DFT results

[GGA-PBEsol] Ag1 Cl1 Se1 Sr1 (P4/nmm), same cell size and shape as SrAgTeCl: minimum optical phonon frequency ω_min at the Γ point (imaginary modes negative) = 14.21 cm⁻¹
[r²SCAN] Ir2 Mg1 Nb1 (P4/mmm): (ρλ)_max (worst transport axis) = 8.60 ×10⁻¹⁶ Ω m²
[r²SCAN] Fe1 Ni5 Zn4 (P4/mmm): Fe local moment = 3.14 μ_B
[HSE06] K2 Po2 Zn1 (Ibam): computed band gap = 2.0 eV
[r²SCAN+U] Cr4 O5 S1 (P321): incompressibility = 196 GPa
[r²SCAN+rVV10] C₂₄H₃₆CoN₂O₈ (P1): average Bader volume per N atom = 8.7 Å3, average Bader volume per H atom = 5.6 Å3, average Bader volume per Co atom = 9.6 Å3, average Bader volume per C atom = 9.2 Å3, average Bader volume per O atom = 16.5 Å3
[r²SCAN+rVV10] Ce1 Na2 Se4 Sn1 (P2/m): mean atoms-in-molecules (AIM) charge on Na = 0.85 e, mean atoms-in-molecules (AIM) charge on Ce = 1.82 e, mean atoms-in-molecules (AIM) charge on Sn = 1.09 e, mean atoms-in-molecules (AIM) charge on Se = -1.15 e
[r²SCAN+rVV10] ZrPt2S5Se (Cm): mean distance between the platinum site and the 6 closest atoms = 2.417 angstrom